At the DFT-PBEsol level, rock-salt BiSc shows a unit cell volume (Z = 4) of 209.2 Å³ and a volume per atom of 26.15 Å³.
According to r2SCAN+rVV10, inverse perovskite Ba3PbO (Pm-3m) has a unit cell volume of 162.2 Å³ and a number of atoms in the cell of 5.
According to PET-OMat-S (machine-learned potential), trigonal Ga6PAs4Sb (P3m1) has a unit cell volume of 291.7 Å³ and a number of atoms in the cell of 12.
At the r2SCAN+rVV10 level, CuAlP2Se6 (R3) shows a unit cell volume (hexagonal axes, 30 atoms) of 691.8 Å³ and a volume per atom of 23.06 Å³.